r2SCAN predicts that monoclinic Co₇Ga₃ (C2/m, #12) has an avg. Bader charge (Co) of -0.10 e and an avg. Bader charge (Ga) of 0.24 e.
PET-OMat-S (machine-learned potential) predicts that orthorhombic Al₄As₃N (Pmm2, #25) (remark: without LO-TO splitting) has a maximum zone-center phonon frequency (no LO-TO splitting) of 604 cm-1.
r2SCAN gives hexagonal CoRhTa (P6₃/mmc, #194) (remark: metallic, and in good metals electrons carry most of the heat) a B/G of 2.44, a v_l of 5.30 km s⁻¹, a transverse sound velocity of 2.73 km s⁻¹, a mean sound velocity v_m of 3.05 km s⁻¹, a T_Debye of 379 K and a κ_min of 1.0 W/m-K.
r2SCAN gives monoclinic F₅NaNp (C2/c, #15) a theoretical electronic band gap of 1.8 eV.
r2SCAN gives trigonal AlO₆ScW (P-31c, #163) a root-mean-square displacement of Sc along one axis at 298 K of 0.072 Å, a root-mean-square displacement of Al along one axis at 298 K of 0.065 Å, a root-mean-square displacement of W along one axis at 298 K of 0.057 Å and a root-mean-square displacement of O along one axis at 298 K of 0.069 Å.
r2SCAN predicts that the (10-10) surface of Na3Ca3GaP4 (P63mc) (ending in Ca over 2 Na) has an isotropic surface stress f (tensile positive) of 0.0 N/m.
r2SCAN gives tetragonal Al₅CoLa (P4/mmm, #123) an E_form of -0.4 eV/atom.
r2SCAN gives rhombohedral Eu₃O₁₄Sb₃Zn₂ (R-3m, #166) a distance to the convex hull of 0.0 meV/atom, an E_coh per atom of 4.81 eV/atom, a volumetric mass density of 7.12 g cm⁻³ and a SOC-corrected formation energy of -2.224 eV/atom.
r2SCAN gives hexagonal AsC₂GeMn₄ (P-6m2, #187) a Fermi-level DOS projected onto Mn 3d orbitals (per eV per Mn atom) of 0.44, a Fermi-level DOS projected onto Ge 4s orbitals (per eV per Ge atom) of 0.029, a Fermi-level DOS projected onto Ge 4p orbitals (per eV per Ge atom) of 0.14, a Fermi-level DOS projected onto C 2p orbitals (per eV per C atom) of 0.13, a Fermi-level DOS projected onto As 4s orbitals (per eV per As atom) of 0.062 and a Fermi-level DOS projected onto As 4p orbitals (per eV per As atom) of 0.27.
r2SCAN predicts that the (10-10) surface plane of rhombohedral Br₃InSn (R-3, #148) (t_film = 4.5 Å) (remark: doubtful: it includes the strain energy of another functional's geometry) has a surface energy of 0.1 J/m^2.
r2SCAN+U predicts that orthorhombic EuIrSn₂ (Cmcm, #63) has a mean atomic spin moment of europium including its induced spin density of 7.07 μ_B.
r2SCAN+rVV10 gives C22H22CuN8O4 (P-1) a MFA critical temperature T_c of 0.23 K and a Weiss constant θ of 0.23 K.